ZnNdCsTe<sub>3</sub> in Cmcm | r2SCAN+rVV10 | volume of the conventional unit cell: 889.7 Å³ | number of formula units Z: 4
AcGeIrO<sub>6</sub> in P-31c | r2SCAN | volume of the unit cell (18 atoms): 245.3 Å³
2H-copper(I) aluminate in P6<sub>3</sub>/mmc | PET-OMAD-S (machine-learned potential) | unit cell volume: 79.38 Å³ | number of atoms in the cell: 8 | volume per atom: 9.923 Å³
GaSiO<sub>3</sub> in C2/c | r2SCAN+rVV10 | unit-cell volume (40 atoms): 442.4 Å³
Ti2AgCu in P4mm | r2SCAN | cell volume V: 61.88 Å³ | number of atoms in the cell: 4 | volume per atom: 15.47 Å³
rock salt aluminium phosphide | PBE+D3(BJ) | cell volume: 125.8 Å³ | number of formula units Z: 4
Ti<sub>5</sub>Ge<sub>3</sub>Se in P6<sub>3</sub>/mcm | N12 | volume of the unit cell: 275.9 Å³ | number of atoms in the cell: 18
GaAgGeSe<sub>4</sub> in I-4 | r2SCAN+D3(BJ) | unit-cell volume (Z = 2): 347.8 Å³ | volume per atom: 24.85 Å³
GeSi<sub>3</sub> in Pmmn | LDA | cell volume V: 162.6 Å³ | number of formula units Z: 2
montroydite (mercury oxide) | r2SCANh | cell volume V (Z = 4): 133.5 Å³
AlMo<sub>2</sub> in I4/mmm | LDA | cell volume V: 89.10 Å³ | number of atoms in the cell: 6 | volume per atom: 14.85 Å³
AlNi<sub>6</sub>Ca<sub>2</sub>O<sub>14</sub> in P2<sub>1</sub>/m | r2SCAN | unit cell volume: 532.2 Å³ | number of atoms in the cell: 46
CrFe<sub>3</sub>O<sub>6</sub> in Cm | r2SCAN+U | unit cell volume (20 atoms): 218.8 Å³
HgAs<sub>2</sub> in P6<sub>3</sub>/mmc | PBEsol | unit cell volume: 138.9 Å³ | number of formula units Z: 2 | volume per atom: 23.15 Å³
PtNiCr<sub>2</sub>N in P4/mmm | PET-OMat-S (machine-learned potential) | unit cell volume (Z = 1): 57.93 Å³ | volume per atom: 11.59 Å³
YScN2 in C2/m | PW91 | volume of the conventional unit cell: 211.3 Å³ | number of atoms in the cell: 16 | volume per atom: 13.20 Å³